Simulation summary

Q: What does r²SCAN+rVV10 give for I4/mmm Y2BiO2(001) on Pm-3n Cr3Si(100)?
A: The work of separation is 2.52 J/m², the shortest distance across is 2.65 Å and the contact potential is 0.864 eV.

Q: What does r²SCAN+rVV10 give for hexagonal YSi2(11-20) on top of delafossite PtCoO2(01-12)?
A: The work of separation is 2.29 J/m², the shortest distance across is 1.75 Å and the contact potential is -1.28 eV.

Task: estimate the r²SCAN+rVV10 result for rhombohedral Zr3O(10-11) on top of orthorhombic LaOS(110) (remark: this method failed a lab check: work of separation).
Answer: work of separation 3.03 J/m²

Task: estimate the r²SCAN+rVV10 result for rhombohedral InBO3(10-14) on top of orthorhombic Ca2Ge(001).
Answer: work of separation 1.81 J/m², shortest distance across 2.24 Å and interface dipole 1.25 eV

Task: estimate the r²SCAN+rVV10 result for hexagonal Re(0001) on top of monoclinic MoO2(10-1), coincidence cell 2.
Answer: work of separation 3.20 J/m², shortest distance across 2.08 Å and contact potential 0.185 eV

Q: What does r²SCAN+rVV10 give for Pb(001) on Pt2Si(112) (ThH2 structure)?
A: The work of separation is 1.67 J/m², the work of adhesion (at most twice the metal's surface energy) is 0.93 J/m², the contact angle is 0 degrees and the spacing is 2.34 Å.

Task: estimate the r²SCAN+rVV10 result for cubic TiRu(110) on top of cubic HfPdSn(110) (remark: this method failed a lab check: work of separation).
Answer: work of separation 4.57 J/m²

Q: What does r²SCAN+rVV10 give for orthorhombic MoGe2(100) on top of hexagonal Ru(10-10)?
A: The work of separation is 4.18 J/m², the shortest distance across is 2.37 Å and the contact potential is 0.0467 eV.

Task: estimate the r²SCAN+rVV10 result for tetragonal SrMoO4(001) on top of tetragonal LaCuOS(102), coincidence cell 2.
Answer: work of separation 0.723 J/m², shortest distance across 2.14 Å and interface dipole 0.240 eV

Task: estimate the r²SCAN+rVV10 result for Pm-3m CoGa(111) on I4/mcm TlInSe2(100) (remark: this method failed a lab check: work of separation).
Answer: work of separation 1.65 J/m²

Task: estimate the r²SCAN+rVV10 result for R-3m RbYS2(10-14) on Pnnm FeSe2(010).
Answer: work of separation 0.474 J/m², shortest distance across 2.44 Å and interface dipole -1.12 eV

Q: What does r²SCAN+rVV10 give for Fm-3m BaO(100) on P42/nmc HfO2(100), fit 2?
A: The work of separation is 1.42 J/m², the shortest distance across is 2.05 Å and the interface dipole is -2.31 eV.

Q: What does r²SCAN+rVV10 give for Cu(111) on LiCl(110) (rock salt structure) (remark: this method failed a lab check: a work of adhesion's change between two substrates)?
A: The work of separation is 0.560 J/m², the work of adhesion (at most twice the metal's surface energy) is 0.555 J/m² and the contact angle is 134 degrees.

Q: What does r²SCAN+rVV10 give for ζ-Fe2N-type W2C(010) on top of orthorhombic perovskite GdGaO3(110) (remark: this method failed a lab check: work of separation)?
A: The work of separation is 2.81 J/m².

Task: estimate the r²SCAN+rVV10 result for Fd-3m LuIr2(110) on Pm-3m YZn(110).
Answer: work of separation 3.88 J/m², shortest distance across 2.43 Å and contact potential 0.77 eV

Q: What does r²SCAN+rVV10 give for Fm-3m Pt(111) on I4/mmm In(110)?
A: The work of separation is 3.16 J/m², the shortest distance across is 2.63 Å and the contact potential is 1.72 eV.